trigonal Pt3SSe5 (P31m), +1.5% strain along the [11-20] axis, no transverse cell relaxation by CHGNet 0.3.0+D3(BJ) (machine-learned potential) (remark: doubtful: it relaxed to a cell whose proportions differ from the given one's by over 8%) → energy relative to the unstrained cell 1.311 meV/atom, uniaxial stress, positive in tension 1.578 GPa
orthorhombic MgCu2SiS4 (Pmn21), -0.75% equibiaxial strain in (100) by MACE-MPA-0+D3(BJ) (machine-learned potential) → energy relative to the unstrained cell 0.691 meV/atom, mean in-plane stress, positive in tension -0.810 GPa
trigonal SnSiGe2 (P3m1), +1% equibiaxial strain in (0001) by PET-OMat-S (machine-learned potential) → energy relative to the unstrained cell 2.112 meV/atom, mean in-plane stress, positive in tension 1.295 GPa
antiperovskite Ca3SnO, +2.25% equibiaxial strain in (110) by optPBE-vdW → energy relative to the unstrained cell 8.673 meV/atom, mean in-plane stress, positive in tension 2.760 GPa